First-principles data

Within r2SCAN+rVV10 with HSE06 band edges, fcc Cu (111) on GaSe (0001) (P63/mmc), coincidence cell 2 (remark: this method failed a lab check: a barrier's change between two metals on one substrate) is found to have an electron Schottky barrier of 0.434 eV and a hole Schottky barrier of 1.36 eV. Measurements on Cu on GaSe find a Schottky barrier for holes of 0.68 eV (single crystal, internal photoemission).
cubic YPt3 (111) on cubic SrS (100) was studied in r2SCAN+rVV10 with HSE06 band edges (remark: this method failed a lab check: a barrier's change between two metals on one substrate), where its electron Schottky barrier equals 0.84 eV and its hole Schottky barrier equals 2.57 eV.
Within r2SCAN+rVV10 with HSE06 band edges, Cu3Au(111) on TiO2(101) (anatase structure) is found to have an electron Schottky barrier of 0.21 eV.
BeTe (001) covered by HfSi2 was studied in r2SCAN with HSE06 band edges (remark: this method failed a lab check: a barrier's change between two contacts on one III–V crystal; this method failed a lab check: a barrier's change between two nitrides or other such compounds on Si or Ge), where its electron Schottky barrier equals 1.32 eV and its hole Schottky barrier equals 1.09 eV.
Within r2SCAN with HSE06 band edges, GaN (000-1) covered by Pt (remark: this method failed its lab check) is found to have an electron Schottky barrier of 0.88 eV and a hole Schottky barrier of 2.28 eV. Measurements on Pt on GaN find a Schottky barrier for electrons of 1.1 eV (2e+17 carriers per cm³, n-type) and a Schottky barrier for holes of 1.4 eV (chemically cleaned, air-exposed surface, SXPS).
Within r2SCAN+rVV10 with HSE06 band edges, hcp Os (10-10) on scheelite CaWO4 (101) (remark: this method failed a lab check: a barrier's change between two metals on one substrate) is found to have an electron Schottky barrier of 1.88 eV and a hole Schottky barrier of 3.70 eV.
an a-Y0.9Ge0.1O1.55/GaN gate stack was studied in r2SCAN with hybrid band edges (remark: a learned potential made the glass; this method failed a lab check: barrier for electrons), where its conduction band offset (insulator minus the semiconductor) equals 1.238 eV.
AlSb (001) covered by Zr was studied in r2SCAN with HSE06 band edges (remark: this method failed a lab check: a barrier's change between two contacts on one III–V crystal; this method failed a lab check: a barrier's change between two nitrides or other such compounds on Si or Ge), where its electron Schottky barrier equals 0.81 eV and its hole Schottky barrier equals 0.76 eV.